DFT results

monoclinic Ca₄AsP₇ [No. 8] by optB88-vdW -> volume of the conventional unit cell 501.6 Å³, number of formula units Z 2, volume per atom 20.90 Å³
tetragonal Ca₂TiTaO₆ [No. 87] by DFT-PBEsol -> volume of the conventional unit cell (Z = 2) 234.2 Å³, volume per atom 11.71 Å³
tetragonal CsFe₂F₇ [No. 123] by r2SCAN+U -> volume of the conventional unit cell 158.4 Å³, number of atoms in the cell 10, volume per atom 15.84 Å³
trigonal SrAs₂O₆ [No. 162] by PET-OMAD-S (machine-learned potential) -> volume of the conventional unit cell 114.4 Å³, number of atoms in the cell 9
hexagonal CS₂ [No. 194] by DFT (LDA) -> volume of the conventional unit cell (6 atoms) 77.66 Å³
orthorhombic Mg₂CuIn [No. 65] by PET-OMat-S (machine-learned potential) -> volume of the conventional unit cell 155.1 Å³, number of atoms in the cell 8, volume per atom 19.39 Å³
cubic AgBaLaTeO₆ [No. 216] by DFT-r2SCAN -> volume of the conventional unit cell (40 atoms) 584.5 Å³
PdTe2 [Pa-3] by SevenNet-0 (machine-learned potential) -> volume of the conventional unit cell 299.6 Å³, number of formula units Z 4
tetragonal ZnGaAlGeN₄ [No. 82] by DFT-HSE06 -> volume of the conventional unit cell 177.3 Å³, number of formula units Z 2
tetragonal ScRuAl [No. 107] by DFT-r2SCAN -> volume of the conventional unit cell 98.16 Å³, number of atoms in the cell 6, volume per atom 16.36 Å³
tetragonal Sc₂WO₆ [No. 136] by r2SCAN+U -> volume of the conventional unit cell (Z = 2) 211.1 Å³
rhombohedral YLuO₃ [No. 161] by DFT-PBEsol -> volume of the conventional unit cell (hexagonal axes, 30 atoms) 414.6 Å³
monoclinic TaNbO₅ [No. 11] by PET-MAD-S 1.6 (machine-learned potential) -> volume of the conventional unit cell (Z = 2) 192.9 Å³
Cd2Mg2SSe3 [Amm2] by DFT-HSE06 -> volume of the conventional unit cell (16 atoms) 427.2 Å³
orthorhombic CeCo₅P₃ [No. 63] by DFT-r2SCAN -> volume of the conventional unit cell 458.3 Å³, number of atoms in the cell 36
triclinic KSiSe₃ [No. 2] by r2SCAN+rVV10 -> volume of the conventional unit cell 281.6 Å³, number of atoms in the cell 10
hexagonal TaWCN [No. 187] by DFT-PBEsol -> volume of the conventional unit cell 84.24 Å³, number of formula units Z 2, volume per atom 10.53 Å³
tetragonal Mg₄LaGa₃ [No. 123] by PET-MAD-S 1.6 (machine-learned potential) -> volume of the conventional unit cell 179.7 Å³, number of formula units Z 1
Y3N2S [P-3m1] by DFT-r2SCAN -> volume of the conventional unit cell 200.0 Å³, number of formula units Z 2
monoclinic ZrSnS₄ [No. 12] by rev-vdW-DF2 -> volume of the conventional unit cell (Z = 2) 275.1 Å³
2H-CuAlO₂ [No. 194] by DFT (LDA) -> volume of the conventional unit cell (Z = 2) 76.90 Å³, volume per atom 9.612 Å³
tetragonal HgAl₂Po₄ [No. 82] by r2SCAN+rVV10 -> volume of the conventional unit cell 488.9 Å³, number of atoms in the cell 14
orthorhombic Mo₂Pd₅Ir [No. 38] by AM05 -> volume of the conventional unit cell 230.9 Å³, number of formula units Z 2
D019 MoIr₃ by BEEF-vdW -> volume of the conventional unit cell 118.1 Å³, number of formula units Z 2